Calculated properties

- Ni3Ir7 [C2/m, #12]: DFT (r2SCAN) elastic constant C11 538 GPa, elastic constant C12 237 GPa, elastic constant C13 170 GPa, elastic constant C22 472 GPa, elastic constant C23 232 GPa, elastic constant C33 524 GPa
- Pr9Sb5O5 [P4/n, #85]: r²SCAN+rVV10 elastic constant C11 155 GPa, elastic constant C12 52.1 GPa, elastic constant C13 31.5 GPa, elastic constant C33 165 GPa, elastic constant C44 26.6 GPa, elastic constant C66 37.9 GPa
- Ir5CuGa4 [P4/mmm]: DFT (r2SCAN) elastic constant C11 362 GPa, elastic constant C12 193 GPa, elastic constant C13 188 GPa, elastic constant C33 365 GPa, elastic constant C44 91.9 GPa, elastic constant C66 105 GPa
- Sr3Au2Zn4 [C2/m, #12]: DFT (r2SCAN) elastic constant C46 1.5 GPa
- Sr2LaTaO6 [C2/m, #12]: DFT (r2SCAN) elastic constant C44 70.8 GPa, elastic constant C55 64.8 GPa, elastic constant C66 19.7 GPa, elastic constant C15 6.1 GPa, elastic constant C25 -11.2 GPa, elastic constant C35 -22.4 GPa
- PtGeSeS2 [C2/m]: r²SCAN+rVV10 elastic constant C11 37.5 GPa, elastic constant C12 11.0 GPa, elastic constant C13 10.6 GPa, elastic constant C22 166 GPa, elastic constant C23 21.9 GPa, elastic constant C33 37.9 GPa
- TiPdAu2 [Pmmn, #59]: DFT (r2SCAN) elastic constant C44 63.7 GPa, elastic constant C55 51.5 GPa, elastic constant C66 37.7 GPa
- GeIrS4 [C2/m, #12]: r²SCAN+rVV10 elastic constant C44 66.2 GPa, elastic constant C55 10.6 GPa, elastic constant C66 3.9 GPa, elastic constant C15 3.3 GPa, elastic constant C25 -14.8 GPa, elastic constant C35 -23.3 GPa
- Co5Ir [Cmmm]: DFT (r2SCAN) elastic constant C44 153 GPa, elastic constant C55 156 GPa, elastic constant C66 148 GPa
- InSn2Se3 [Immm, #71]: r²SCAN+rVV10 elastic constant C44 13.4 GPa, elastic constant C55 48.8 GPa, elastic constant C66 14.2 GPa
- V4AuAlC2 [P-6m2]: DFT (r2SCAN) elastic constant C11 365 GPa, elastic constant C12 103 GPa, elastic constant C13 123 GPa, elastic constant C33 343 GPa, elastic constant C44 108 GPa
- Ti4AlC2Bi [P-6m2]: DFT (r2SCAN) elastic constant C11 271 GPa, elastic constant C12 92.9 GPa, elastic constant C13 62.3 GPa, elastic constant C33 239 GPa, elastic constant C44 84.9 GPa
- MgV2O2F6 [P1, #1]: r²SCAN+U elastic constant C24 0.6 GPa, elastic constant C25 5.2 GPa, elastic constant C26 -14.0 GPa, elastic constant C34 -0.7 GPa, elastic constant C35 -1.2 GPa, elastic constant C36 5.7 GPa
- CrV2O6 [Pc]: r²SCAN+U elastic constant C46 -14.4 GPa
- Ta2AgZn [Cmm2, #35]: DFT (r2SCAN) elastic constant C44 30.1 GPa, elastic constant C55 93.3 GPa, elastic constant C66 77.8 GPa
- Fe9O10 [P-1]: r²SCAN+U elastic constant C11 234 GPa, elastic constant C12 117 GPa, elastic constant C13 112 GPa, elastic constant C22 283 GPa, elastic constant C23 128 GPa, elastic constant C33 261 GPa
- CuInSnSe4 [I-4, #82]: r²SCAN+rVV10 elastic constant C11 50.9 GPa, elastic constant C12 25.7 GPa, elastic constant C13 30.9 GPa, elastic constant C33 54.6 GPa, elastic constant C44 27.9 GPa, elastic constant C66 25.8 GPa
- full-Heusler Mn2VSi: DFT (r2SCAN) elastic constant C11 408 GPa, elastic constant C12 179 GPa, elastic constant C44 167 GPa
- double perovskite NiMnIn2O6: r²SCAN+U elastic constant C11 336 GPa, elastic constant C12 157 GPa, elastic constant C13 132 GPa, elastic constant C22 381 GPa, elastic constant C23 130 GPa, elastic constant C33 237 GPa
- Mn2NiAl3 [P4/mmm, #123]: DFT (r2SCAN) elastic constant C11 188 GPa, elastic constant C12 54.0 GPa, elastic constant C13 80.6 GPa, elastic constant C33 132 GPa, elastic constant C44 128 GPa, elastic constant C66 92.2 GPa
- Y2CoCu [P21/m]: DFT (r2SCAN) elastic constant C11 77.9 GPa, elastic constant C12 57.3 GPa, elastic constant C13 43.6 GPa, elastic constant C22 97.2 GPa, elastic constant C23 58.7 GPa, elastic constant C33 95.0 GPa
- double perovskite Ca2CoTeO6: r²SCAN+U elastic constant C46 1.5 GPa
- Sc4CuC2S [P-6m2, #187]: DFT (r2SCAN) elastic constant C11 217 GPa, elastic constant C12 78.4 GPa, elastic constant C13 60.5 GPa, elastic constant C33 194 GPa, elastic constant C44 37.3 GPa
- Ca2TaMoO6 [P21/m, #11]: r²SCAN+U elastic constant C44 84.8 GPa, elastic constant C55 114 GPa, elastic constant C66 69.7 GPa, elastic constant C15 13.2 GPa, elastic constant C25 -3.9 GPa, elastic constant C35 -6.4 GPa
- GdMgIn [P-62m]: DFT (r2SCAN) elastic constant C11 99.9 GPa, elastic constant C12 26.9 GPa, elastic constant C13 37.7 GPa, elastic constant C33 101 GPa, elastic constant C44 55.2 GPa
- CaNi5As2 [Immm, #71]: DFT (r2SCAN) elastic constant C44 35.0 GPa, elastic constant C55 76.6 GPa, elastic constant C66 55.2 GPa
- Zr2CoPt [Amm2, #38]: DFT (r2SCAN) elastic constant C44 22.3 GPa, elastic constant C55 62.9 GPa, elastic constant C66 78.7 GPa
- La4Mg7Ge6 [C2/m]: DFT (r2SCAN) elastic constant C44 48.1 GPa, elastic constant C55 39.4 GPa, elastic constant C66 52.1 GPa, elastic constant C15 11.0 GPa, elastic constant C25 -5.7 GPa, elastic constant C35 0.5 GPa
- CaLa2Ga2 [P4/mbm, #127]: DFT (r2SCAN) elastic constant C11 70.2 GPa, elastic constant C12 27.1 GPa, elastic constant C13 40.2 GPa, elastic constant C33 61.3 GPa, elastic constant C44 31.6 GPa, elastic constant C66 35.3 GPa
- Bi2NiO6 [P42/mnm, #136]: r²SCAN+U elastic constant C11 182 GPa, elastic constant C12 131 GPa, elastic constant C13 119 GPa, elastic constant C33 320 GPa, elastic constant C44 66.1 GPa, elastic constant C66 152 GPa
- V5Cr4Co [P4/mmm, #123]: DFT (r2SCAN) elastic constant C11 297 GPa, elastic constant C12 84.1 GPa, elastic constant C13 78.0 GPa, elastic constant C33 296 GPa, elastic constant C44 51.1 GPa, elastic constant C66 50.6 GPa
- TeSe3O [P1, #1]: r²SCAN+rVV10 elastic constant C11 25.4 GPa, elastic constant C12 8.7 GPa, elastic constant C13 8.0 GPa, elastic constant C22 40.0 GPa, elastic constant C23 7.7 GPa, elastic constant C33 24.2 GPa